First-principles data

PET-OMAD-S (machine-learned potential) gives In₅B₂AlP₈ (space group Pm, no. 6) a volume of the conventional unit cell of 332.2 Å³ and a number of formula units Z of 1. PBEsol gives MnFePdSi (space group F4̄3m, no. 216) a cell volume of 196.1 Å³ and a number of atoms in the cell of 16. PBEsol predicts that Al3As2Sb (space group P3m1) has a conventional cell volume of 149.8 Å³ and a number of formula units Z of 1. PET-OMAD-S (machine-learned potential) predicts that NbMoAl₁₀ (space group R3̄, no. 148) has a unit cell volume (hexagonal axes) of 559.1 Å³ and a number of atoms in the cell of 36. rSCAN predicts that CsCl-type TaW has a volume of the conventional unit cell of 33.60 Å³, a number of formula units Z of 1 and a volume per atom of 16.80 Å³. PBEsol predicts that ScInO3 (space group R-3) has a conventional cell volume (hexagonal axes, 30 atoms) of 391.9 Å³. PBE gives Zr₄CN₃ (space group Cmmm, no. 65) a unit cell volume of 198.0 Å³, a number of atoms in the cell of 16 and a volume per atom of 12.38 Å³. r²SCAN gives Sc₂TaVO₈ (space group I4̄, no. 82) a unit cell volume of 256.5 Å³, a number of atoms in the cell of 24 and a volume per atom of 10.69 Å³. MACE-MPA-0+D3(BJ) (machine-learned potential) gives Sc₂InAlO₆ (space group P6̄m2, no. 187) a cell volume V of 118.4 Å³ and a number of formula units Z of 1. PBEsol predicts that B1 NaCl has a volume of the conventional unit cell of 175.2 Å³, a number of atoms in the cell of 8 and a volume per atom of 21.89 Å³. PET-OMAD-S (machine-learned potential) gives Mg₂Cd₄Se₅Te (space group Cm, no. 8) a unit cell volume of 684.8 Å³ and a number of atoms in the cell of 24. PBEsol gives ZrTi₂NiSi₄ (space group Pm, no. 6) a conventional cell volume of 120.5 Å³ and a number of atoms in the cell of 8. r2SCAN+SOC predicts that In₂Al₃AsP₄ (space group R3m, no. 160) has a unit cell volume (hexagonal axes) of 689.9 Å³ and a number of formula units Z of 3. PBEsol gives ScNi₄Zn (space group F4̄3m, no. 216) a unit cell volume (Z = 4) of 295.5 Å³. rSCAN gives Hf₂TaC₃ (space group I4/mmm, no. 139) a unit cell volume of 143.5 Å³, a number of atoms in the cell of 12 and a volume per atom of 11.96 Å³. vdW-DF3-opt2 predicts that cubic LuH₂ has a unit cell volume of 124.1 Å³ and a number of atoms in the cell of 12. r2SCAN+rVV10 gives BaSr2MnS4 (space group Cmcm) a volume of the unit cell of 855.0 Å³ and a number of formula units Z of 4. MACE-MPA-0 (machine-learned potential) predicts that Zr₄C₂SSe (space group P6̄m2, no. 187) has a volume of the unit cell of 128.4 Å³ and a number of formula units Z of 1. r²SCAN gives Mn₃MoN₄ (space group C2/m, no. 12) a conventional cell volume (128 atoms) of 1226 Å³ and a volume per atom of 9.580 Å³. SevenNet-l3i5 (machine-learned potential) gives CdSrCa₃O₅ (space group Cm, no. 8) a volume of the conventional unit cell (20 atoms) of 295.0 Å³. r²SCAN predicts that RbBa₂Sr₂BiCu₂O₈ (space group P1̄, no. 2) has a volume of the conventional unit cell (32 atoms) of 544.3 Å³ and a volume per atom of 17.01 Å³. MS1 predicts that SrCaY₄O₈ (space group F4̄3m, no. 216) has a volume of the conventional unit cell of 920.9 Å³ and a number of formula units Z of 4. RPBE predicts that Bi₂WO₆ (space group Pca2₁, no. 29) has a volume of the conventional unit cell of 563.4 Å³ and a number of formula units Z of 4. r²SCAN gives TaPtRhZn (space group I4̄m2, no. 119) a unit cell volume of 118.7 Å³ and a number of formula units Z of 2. HSE06 gives TiNb4 (space group Fmmm) a unit cell volume of 353.1 Å³ and a number of atoms in the cell of 20. PBE+D3(BJ) gives CdPb3O4 (space group P4mm) a unit cell volume (Z = 1) of 152.2 Å³ and a volume per atom of 19.02 Å³. r²SCAN predicts that CaPt₆B₄ (space group P3̄m1, no. 164) has a volume of the conventional unit cell (Z = 1) of 170.3 Å³. r²SCAN predicts that CsRbZrF₆ (space group P3̄m1, no. 164) has a volume of the conventional unit cell of 331.6 Å³, a number of atoms in the cell of 18 and a volume per atom of 18.42 Å³. r²SCAN predicts that Zn₂CdPb₄STe₆ (space group Cm, no. 8) has a cell volume V (Z = 2) of 918.8 Å³. BEEF-vdW gives Cs₂HgS₂ (space group I4/mmm, no. 139) a cell volume of 455.6 Å³ and a number of atoms in the cell of 10. PBE predicts that In₂GaPAs₂ (space group I4̄m2, no. 119) has a conventional cell volume of 318.9 Å³ and a number of formula units Z of 2. PET-OMAD-S (machine-learned potential) predicts that InScAlAs3 (space group Imm2) has a conventional cell volume (12 atoms) of 314.2 Å³.